Calculated properties

Calculations on BiLa3N (Pm-3m) with r²SCAN+rVV10 yield a formation energy per atom of -1.18 eV atom⁻¹.

With DFT-r2SCAN, we obtain for In (Cmcm) a smallest indium–indium separation d_min of 3.17 Å.

With r²SCAN+rVV10, we obtain for amorphous Ge32Sb27Te41 (remark: a learned potential made the glass) a mass per unit volume of 5.66 g/cm3.

Calculations on a (21-32)-oriented Rh3Ni2La surface (P6/mmm) (non-spin-polarized) with DFT-r2SCAN yield a surface energy of 2.01 J/m².

With DFT-PBEsol, we obtain for a Cl dopant on a S site (Cl_{S}) (site 2 of 3) in V2S3 (P-1) (substituted fraction x = 1/18) a lattice parameter a of 5.576 Å, a b lattice parameter of 5.613 Å, a c of 6.528 Å, an average distance from the dopant site to its 4 nearest neighbors of 2.526 Å and a change in average atomic volume of 0.922 %.

With DFT-r2SCAN, we obtain for MoCu2O5 (C2/m) an energy above hull (E_hull) of 31 meV atom⁻¹, an E_coh of 4.85 eV atom⁻¹ and a theoretical density of 4.72 g/cm3.

Calculations on CaLaIrNi (Amm2) with HLE16 yield a calculated Eg of 0.00 eV.

With DFT-r2SCAN, we obtain for ScY2 (C2/m) a modulus of elasticity in shear of 29.4 GPa, an elastic modulus of 72.5 GPa, a Poisson's ratio of 0.23, a theoretical density of 4.04 g/cm3, a K of 45.1 GPa and a Ranganathan–Ostoja-Starzewski anisotropy index of 0.12.

With DFT-r2SCAN, we obtain for GaCu6Pd (P-6m2) a 4p-projected electron count per Ga site in the occupied bands of 2.8 and a Ga 4p-band center vs. EF (occupied states) of -4.04 eV.

Calculations on Zn4Rh3MgSr2 (P-4m2) with DFT-r2SCAN yield an electric field gradient (EFG) Vzz at strontium nuclei of 2.75 ×10²¹ V/m², a ηQ(Sr) of 0.18, an unsigned quadrupole coupling constant (QCC) of Sr of 20.3 MHz, a maximum strontium nuclear quadrupole resonance (NQR) frequency of 3.37 MHz, an electric field gradient (EFG) Vzz at magnesium nuclei of 1.58 ×10²¹ V/m² and a ηQ(Mg) of 0.00.

With r²SCAN+D4+SOC, we obtain for ordered GaP0.8Sb0.2 (Cm) a calculated Eg (direct) of 1.167 eV.

Calculations on a neutral As vacancy (site 7 of 8) in In7AlAs8 (R3m) (48-atom cell, from the pure elements) with DFT-r2SCAN yield a formation energy E_f of 2.92 eV.

With DD-RSH-CAM, we obtain for a vacant O site (Va_{O}) in cubic ZrBaO3 (Pm-3m) (remark: further charges may be stable) a charge-state transition level (+/2+) referenced to the VBM of 3.99 eV, a charge-state transition level (+/2+) under the CBM of 1.83 eV, a charge-state transition level (0/+) referenced to the VBM of 4.95 eV and a charge-state transition level (0/+) under the CBM of 0.87 eV.

Calculations on FeGeO3 clinopyroxene (C2/c) (for T = 600 K) with r²SCAN+U yield a κL of 3.8 W/m·K, a phonon thermal conductivity of the isotopically pure crystal of 3.8 W/m·K, a lattice thermal conductivity at a grain size of 100 nm of 3.0 W/m·K, a thermal diffusivity α (lattice only) of 1.2 mm²/s, a heat capacity at constant volume (Cv) of 3.31 MJ/(m³ K) and a Cv-weighted anharmonic phonon linewidth as % of frequency of 3.8.

With DFT-HSE06, we obtain for LiCu2VS4 (P-42m) a theoretical density of 2.943 g/cm3, a ⟨dNN⟩ of 2.238 Å, a lattice parameter a of 5.429 Å, a c of 5.995 Å and an average distance between S and its 4 nearest neighbours of 2.311 Å.

Calculations on ordered In2.5Ga0.5F4 (I-4) with DFT-r2SCAN yield a calculated Eg of 2.62 eV.